DFT (r2SCAN) predicts that CaF$_{5}$In (space group Immm) has an energy separation ΔE to the next valence band of 0.03 eV. DFT (r2SCAN) gives La$_{2}$NNiP (space group P2$_{1}$/m) a La 5d PDOS at E$_{F}$ (states/eV/La atom) of 0.32, a La 4f PDOS at E$_{F}$ (states/eV/La atom) of 0.036, a Ni 3d PDOS at E$_{F}$ (states/eV/Ni atom) of 0.30, a P 3p PDOS at E$_{F}$ (states/eV/P atom) of 0.096 and a N 2p PDOS at E$_{F}$ (states/eV/N atom) of 0.080. phonons at Γ and the response to a field (r2SCAN+rVV10) predicts that 2H-SnS2 (space group P-3m1) has a static dielectric constant ε$_{s}$ (AMSET input) of 13.1 and an effective energy of the polar optical phonons of 39 meV. DFT (r2SCAN) predicts that B$_{7}$BeOs$_{3}$V (space group P6$_{3}$mc) has an electrical resistivity due to phonon scattering at 300 K in the direction of highest conductivity, calculated with r²SCAN of 6.85 μΩ·cm, a ratio of the largest to the smallest principal resistivity calculated with r2SCAN of 9.32, a ρ$_{ph}$(77 K) from Ziman's formula with r2SCAN of 1.57 μΩ·cm, a temperature coefficient of resistivity (TCR) due to electron-phonon scattering at 300 K of 0.442 % per K, a Drude mean free time of electrons at 300 K from the r2SCAN functional of 14.3 fs and a ħω_p (r²SCAN) of 4.50 eV. DFT (r2SCAN) predicts that AuY (space group Pnma) has a density of states at the Fermi energy including spin-orbit interaction of 0.71 per eV per atom. hybrid DFT (HSE06) gives Rb 3d5/2 core electrons in AuRbSe$_{3}$U (space group Cmcm) a binding energy with respect to the top of the valence band of 108.11 eV. r2SCAN+rVV10 gives a-Ti$_{0.58}$Nb$_{0.23}$Bi$_{0.14}$Si$_{0.05}$O$_{2.045}$ (remark: a learned potential made the glass) a Cahill-Pohl lower limit to the thermal conductivity at 300 K of 0.96 W/m·K, a high-temperature minimum thermal conductivity (Cahill model) of 1.1 W/m·K, a compressional wave velocity of 5.00 km/s and a transverse acoustic velocity of 2.72 km/s. r2SCAN+U predicts that the (010) surface of Y2NiMnO6 (space group P21/c) (ending in O over O and Y) has an O surface-atom displacement along the outward normal, referenced to the slab center of -0.22 Å. r2SCAN + SOC predicts that AuCuMnRh (space group I$\bar{4}$m2) has a copper orbital moment m$_{orb}$ for S ∥ c of 0.003 μB and a gold orbital moment m$_{orb}$ for S ∥ c of 0.031 μB. In experiments on ZnSeO3·H2O (P21/c), the density is 3.886 g/cm³ (monoclinic, calculated from lattice parameters, X-ray density). r2SCAN+rVV10 predicts that ZnSeO$_{3}$·H$_{2}$O (space group P2$_{1}$/c) has a distance to the convex hull of 4 meV/atom, an E$_{coh}$ per atom of 3.73 eV atom⁻¹ and a volumetric mass density of 4.06 g/cm³. DFT (r2SCAN) predicts that the (110) surface of CsOH·2H2O (space group Pca21) (ending in 2 H (out of OH2) over OH3 (out of O2H4), half a plane of H, OH (out of O2H4), O (out of OH2) and OH, from the bulk band edges) has an E$_{vac}$ − E$_{VBM}$ of 5.7 eV. DD-RSH-CAM gives Ge-site Al ($\mathrm{Al_{Ge}}$) in alpha-quartz germanium dioxide (space group P3$_{1}$21) a zero-phonon line for electron capture in charge state 0 of 5.04 eV, a Franck-Condon shift d$_{FC}$ for capture of an electron by a center of charge 0 of 1.69 eV, a mean phonon energy ħω for electron capture at q = 0 of 70 meV, a lower limit on the Huang–Rhys factor for electron capture by a center of charge 0 of 24.1, a classical NMP barrier (e⁻ capture, initial charge state 0) of 1.66 eV and a photoluminescence peak energy for radiative recombination of a conduction-band electron with the defect in charge state 0 of 3.35 eV. DFT (r2SCAN) predicts that MnIn3 (space group P42/mnm) has an E$_{f}$ of 0.0 eV atom⁻¹. As measured, Bi2Se3 (phase not stated) has an electronic permittivity of 29 (in the basal plane, 15 K, infrared reflectance). r2SCAN shifted to the HSE06 gap + SOC gives Bi2Se3 (space group R-3c) a refractive index extrapolated to infinite wavelength of 4.37, an ε$_{∞}$ of 19.1, a RI at 589 nm of 4.47, a long-wavelength birefringence of 0.039, a birefringence (λ = 589 nm) of 0.186 and a lowest photon energy with direct absorption coefficient α$_{dir}$ ≥ 1 μm⁻¹ of 0.81 eV. r2SCAN + SOC gives Rb2Al2O(PO4)2 (space group P-1) a SOC-corrected r2SCAN band gap of 5.65 eV. Measurements on SrMoO3 (Pm-3m) find a formation enthalpy of -306 kcal/mol (298 K). DFT (r2SCAN) predicts that orthorhombic perovskite strontium molybdate(IV) (space group Imma) has an E$_{f}$ of -2.6 eV atom⁻¹. DFT (r2SCAN) gives Sn(AsO4)F (space group Pnma) an average net Bader charge per Sn atom of 2.77 e, an average net Bader charge per As atom of 2.92 e, an average net Bader charge per O atom of -1.23 e and an average net Bader charge per F atom of -0.76 e. hybrid DFT (HSE06) gives chromium(II) sulfide (CrS) (space group P6$_{3}$/mmc) ((0001) in-plane biaxial strain of -1.2%) a calculated electronic band gap of 0.0 eV. DFT (r2SCAN) gives Hf$_{2}$N$_{2}$O (space group I4/mmm) a percentage lattice strain Δa/a at 1% volume dilatation of 0.38 and an axial strain ε$_{c}$ (%) at a volume strain of 1% of 0.24. r2SCAN+U predicts that ZnCoMnF6 (space group P-31c) has a distance to the convex hull of 15 meV/atom and a volumetric mass density of 4.51 g/cm³. r2SCAN+rVV10 gives Sn6TeSe5 (space group C2/m) an elastic shear modulus of 27.7 GPa, a Young's modulus E of 70.7 GPa, a Poisson ratio of 0.28, a volumetric mass density of 6.20 g/cm³, a B of 52.5 GPa and an elastic anisotropy (universal index) of 3.5. DFT (r2SCAN) predicts that Ba3Cu2Au4 (space group C2/m) has an imaginary dielectric function ε$_{2}$ (interband only) at 3 eV of 6.6 and an imaginary dielectric function ε$_{2}$ (interband only) at 5 eV of 4.5. r2SCAN+rVV10 predicts that BrCl$_{2}$Pu (space group Cc) has an E$_{f}$ of -2.2 eV atom⁻¹. DFT (r2SCAN) predicts that S$_{2}$Sc$_{3}$Se$_{2}$ (space group C2/m) has an elastic stiffness constant C$_{11}$ of 119 GPa, an elastic stiffness constant C$_{12}$ of 40.7 GPa, an elastic stiffness constant C$_{13}$ of 36.5 GPa, an elastic stiffness constant C$_{22}$ of 146 GPa, an elastic stiffness constant C$_{23}$ of 23.9 GPa and an elastic stiffness constant C$_{33}$ of 139 GPa.